DFT results

| formula | space group | theory | result |
|---|---|---|---|
| TiCuAl4 | P3m1 | PET-OMAD-S (machine-learned potential) | unit cell volume (Z = 1) 91.54 Å³; volume per atom 15.26 Å³ |
| InSnSb | F-43m | r²SCAN | unit cell volume 387.6 Å³; number of atoms in the cell 12; volume per atom 32.30 Å³ |
| MoCrC | P21/c | r²SCAN | unit cell volume (12 atoms) 138.4 Å³; volume per atom 11.53 Å³ |
| rhombohedral LaGaO3 | R-3c | LDA | unit cell volume (hexagonal axes, 30 atoms) 346.1 Å³ |
| Ba2Ir3O8 | C2/m | r²SCAN | unit cell volume (Z = 2) 393.4 Å³ |
| monoclinic Ba2TiO4 | - | revTPSS | unit cell volume 496.7 Å³; number of formula units Z 4 |
| YGdO3 | P3m1 | PBEsol | unit cell volume (Z = 1) 67.82 Å³ |
| C5H5NO3 | P-1 | rVV10 | unit cell volume (Z = 2) 259.1 Å³ |